Simulation summary

Pb3Sn3Se2Te4 in No. 12
functional: PET-MAD-S 1.6 (machine-learned potential)
unit cell volume (Z = 2): 776.8 Å³

CsTi2(PO3F)2(PO4)F2 in No. 13
functional: r²SCAN
conventional cell volume (Z = 2): 634.4 Å³

Hf2NbZn3 in No. 123
functional: r²SCAN
unit cell volume: 102.7 Å³
number of formula units Z: 1
volume per atom: 17.11 Å³

Ba2Rh4GaSb in No. 164
functional: r2SCAN+rVV10
cell volume: 191.6 Å³
number of formula units Z: 1

Sn3WO6 in No. 146
functional: rev-vdW-DF2
conventional cell volume (hexagonal axes): 525.3 Å³
number of formula units Z: 3

Tm2(SO4)3 in No. 60
functional: HSE06
unit cell volume: 1076 Å³
number of formula units Z: 4
volume per atom: 15.82 Å³

Ba3STe2 in No. 164
functional: PET-OMat-S (machine-learned potential)
cell volume V: 243.6 Å³
number of atoms in the cell: 6

La3AlC in No. 221
functional: HSE06
cell volume (Z = 1): 142.5 Å³